{"formula": "half-Heusler IrTiAs", "sg": "F4̄3m, #216", "case": "at a pressure of 8 GPa", "xc": "DFT (r2SCAN)", "remark": "without LO-TO splitting", "highest phonon wavenumber at q = 0 (without LO–TO splitting) [1/cm]": 277}
{"formula": "MgAu2Sn", "sg": "P4/mmm", "xc": "PET-OMAD-S (machine-learned potential)", "remark": "without LO-TO splitting", "highest phonon wavenumber at q = 0 (without LO–TO splitting) [1/cm]": 206}
{"formula": "B2Al5As4Sb3", "sg": "R3m", "xc": "DFT (PBEsol)", "remark": "without LO-TO splitting", "highest phonon wavenumber at q = 0 (without LO–TO splitting) [1/cm]": 553}
{"formula": "Au₄TiMg", "sg": "Cmmm, #65", "xc": "DFT (PBEsol)", "remark": "without LO-TO splitting", "highest phonon wavenumber at q = 0 (without LO–TO splitting) [1/cm]": 266}